Formula & Symmetry & Functional & Result \\
\hline
Ag4Cd2SiGeS4Se4 & Amm2 & PBEsol & unit cell volume 754.3 Å³; number of atoms in the cell 32 \\
Cu2CdVS2Se2 & Fmm2 & HSE06 & unit-cell volume 688.8 Å³; number of atoms in the cell 32 \\
Pt4Pd3Au5 & Cm & HSE06 & volume of the unit cell (24 atoms) 383.6 Å³ \\
Na4Mg4SbP3 & Cm & MACE-MPA-0 (machine-learned potential) & unit cell volume 648.1 Å³; number of formula units Z 2 \\
MgZnSe2 & P3m1 & LDA & volume of the conventional unit cell 94.09 Å³; number of formula units Z 1 \\
Na2H(OH) & P2/m & PBE & cell volume 284.8 Å³; number of formula units Z 4 \\
BaMg2P2O8 & R-3 & r2SCAN & volume of the conventional unit cell (hexagonal axes, Z = 3) 471.2 Å³; volume per atom 12.08 Å³ \\
GaAlN2 & P-4m2 & PBEsol & conventional cell volume 87.33 Å³; number of formula units Z 2; volume per atom 10.92 Å³ \\
NpRh4Zn3 & P4/mmm & r2SCAN & volume of the conventional unit cell 118.9 Å³; number of formula units Z 1 \\
Sr2Mg3Pd2 & C2/m & r2SCAN & volume of the conventional unit cell 352.8 Å³; number of formula units Z 2 \\
InGaPSb & R3m & PET-OMat-S (machine-learned potential) & volume of the conventional unit cell (hexagonal axes, 12 atoms) 337.7 Å³ \\
CrAlF6 & R-3 & HSE06 & cell volume (hexagonal axes) 283.9 Å³; number of atoms in the cell 24 \\
In4AlP5 & I-4m2 & r2SCAN & unit cell volume 491.4 Å³; number of formula units Z 2; volume per atom 24.57 Å³ \\
HgMn3Te4 & P-3m1 & PET-OMat-S (machine-learned potential) & cell volume (8 atoms) 215.0 Å³ \\
NaSr4GaAs2Te3 & Cccm & r²SCAN+rVV10 & cell volume V (Z = 8) 2783 Å³ \\
EuGe2-type strontium digermanide & - & revTPSS & cell volume (3 atoms) 75.09 Å³ \\